r²SCAN run on pyrite iron disulfide, at 300 K finished: lattice thermal conductivity = 43 W/(m K), isotopically pure lattice thermal conductivity = 46 W/(m K), lattice thermal conductivity in 100 nm grains = 27 W/(m K), lattice thermal diffusivity = 17 mm²/s, isochoric heat capacity = 2.56 MJ/(m³ K), heat capacity weighted anharmonic linewidth percent of frequency = 0.18; vs observed: thermal conductivity 37.9 W/(m K) (pyrite, 273 K)
r2SCAN with HSE06 band edges run on SrAs2O6 in P-31m, Li on Sr's site finished: unpaired electrons (charge +1) = 0.00, unpaired electrons (charge 0) = 1, unpaired electrons (charge -1) = 0.00
r2SCAN shifted to the HSE06 gap run on HgGaPaO5 in C2/c finished: refractive index at long wavelengths = 1.92, electronic permittivity = 3.69, refractive index at 589 nm = 1.97, birefringence at long wavelengths = 0.183, birefringence at 589 nm = 0.196, Abbe number = 28
r²SCAN run on monoclinic Ag₂GaZn₈ in C2/m, #12 finished: reflectance (450 nm) = 80 %, reflectance (550 nm) = 83 %, reflectance (633 nm) = 85 %, reflectance (650 nm) = 85 %